Calculated properties

compound  space group  theory  result
tetragonal CdSn3Se4  P4mm  rev-vdW-DF2  cell volume 215.6 Å³; number of atoms in the cell 8; volume per atom 26.95 Å³
monoclinic AgCdI3  C2/m  DFT (r2SCAN)  cell volume (20 atoms) 734.0 Å³; volume per atom 36.70 Å³
rhombohedral Mg2PI  R3m  SevenNet-l3i5 (machine-learned potential)  cell volume (hexagonal axes, Z = 3) 358.4 Å³; volume per atom 29.86 Å³
trigonal PdTiTeO6  P312  DFT (r2SCAN)  cell volume (Z = 1) 105.8 Å³
orthorhombic V6Rh27Cd17Zn12Ge  Fmm2  DFT (r2SCAN)  cell volume (Z = 4) 3858 Å³
InGa2Ge3  P6/mmm  DFT (r2SCAN)  cell volume (Z = 1) 119.4 Å³
trigonal InAlW2O8  P-3m1  AM05  cell volume 199.8 Å³; number of atoms in the cell 12
Na2CaCu3O6  P-1  DFT (r2SCAN)  cell volume 140.5 Å³; number of formula units Z 1